First-principles data

According to PET-MAD-S 1.6 (machine-learned potential), monoclinic CdHgZn2S4 (space group Cm, No. 8) has a unit-cell volume of 360.3 Å³, a number of atoms in the cell of 16 and a volume per atom of 22.52 Å³.
At the DFT-LDA level, trigonal InGa2As3 (space group P3m1, No. 156) shows a unit-cell volume (Z = 1) of 144.1 Å³.
At the DFT-LDA level, orthorhombic Mn2CoNi (space group Pmmm, No. 47) shows a unit-cell volume (4 atoms) of 39.54 Å³.
At the r2SCAN+rVV10 level, trigonal platinum disulfide (space group P-3m1, No. 164) (remark: doubtful: it relaxed to a cell whose proportions differ from the given one's by over 8%) shows a unit-cell volume of 56.11 Å³ and a number of atoms in the cell of 3.
According to MACE-MPA-0 (machine-learned potential), trigonal CuPd2In2 (space group P-3m1, No. 164) has a unit-cell volume (Z = 1) of 94.33 Å³.
At the r2SCAN+rVV10 level, rhombohedral CsYPo2 (space group R-3m, No. 166) shows a unit-cell volume (hexagonal axes, 12 atoms) of 497.2 Å³ and a volume per atom of 41.43 Å³.
According to SevenNet-l3i5 (machine-learned potential), tetragonal Zn5SeTe4 (space group I-4m2, No. 119) has a unit-cell volume of 566.5 Å³ and a number of atoms in the cell of 20.
At the GGA-PBE level, hexagonal Ti3Mo3SiGe2 (space group P-62m, No. 189) shows a unit-cell volume of 140.6 Å³ and a number of formula units Z of 1.
At the revPBE+D3 level, ilmenite FeTiO3 (space group R-3) shows a unit-cell volume (hexagonal axes, 30 atoms) of 309.3 Å³ and a volume per atom of 10.31 Å³.
According to r2SCAN meta-GGA, monoclinic ThC3 (space group C2/m, No. 12) has a unit-cell volume (8 atoms) of 132.3 Å³.
At the PET-OMAD-S (machine-learned potential) level, HfZrTiN2 (space group R3m) shows a unit-cell volume (hexagonal axes) of 194.0 Å³, a number of atoms in the cell of 15 and a volume per atom of 12.93 Å³.
According to r2SCAN+rVV10, triclinic C14H16S4 (space group P-1, No. 2) has a unit-cell volume of 663.7 Å³ and a number of formula units Z of 2.